compound	functional	remark	εs
Si0.5Al0.24B0.17Mg0.09O1.705 glass	DFT-r2SCAN	a learned potential made the glass	5.344